DFT results

Formula & Symmetry & Functional & Remark & ΔE_f [eV per atom] & experimental value \\
\hline
MoSn3S6Se2 & C2/m, monoclinic & r2SCAN meta-GGA & - & -0.4 & - \\
ErHAt2 & P63/mmc, hexagonal & rVV10 & - & -1.1 & - \\
LiBC2O4F2 & Cmcm, orthorhombic & r2SCAN meta-GGA & - & -2.0 & - \\
LaCu2Al3 & P6/mmm, hexagonal & r2SCAN meta-GGA & - & -0.5 & - \\
HfSnS4 & P21/m, monoclinic & SevenNet-0+D3(BJ) (machine-learned potential) & - & -1.1 & - \\
CaAu4Zn & Cmcm & r2SCAN meta-GGA & - & -0.4 & - \\
BaC2O4 (barium ethanedioate) & P-1, triclinic & r2SCAN meta-GGA & - & -2.0 & - \\
Sc14MgHf & P4/mmm & r2SCAN meta-GGA & - & 0.1 & - \\
Cs2Hg3S4 & Ibam, orthorhombic & r2SCAN meta-GGA & - & -0.7 & - \\
In5Ga3Se5S3 & Cm & DFT-LDA & doubtful: it includes the strain energy of another functional's geometry & -0.5 & - \\
YSc4Zr & Amm2, orthorhombic & r2SCAN meta-GGA & - & 0.0 & - \\
NiAs-type FeSb & P63/mmc & r2SCAN meta-GGA & - & 0.1 & formation enthalpy = -10 kJ/mol \\